First-principles data

Within MACE-MPA-0 (machine-learned potential), Ca3Sc3Si2TaO14 (P321) is found to have a cell volume V (Z = 1) of 309.3 Å³ and a volume per atom of 13.45 Å³.
Within optB88-vdW, CdInGaSiO6 (R3) is found to have a cell volume V (hexagonal axes, Z = 3) of 336.7 Å³.
Within PBE, WZ GaAs is found to have a cell volume V of 95.92 Å³ and a number of formula units Z of 2.
Within r2SCAN, WSe2 (P42/mnm) is found to have a cell volume V of 128.3 Å³, a number of atoms in the cell of 6 and a volume per atom of 21.39 Å³.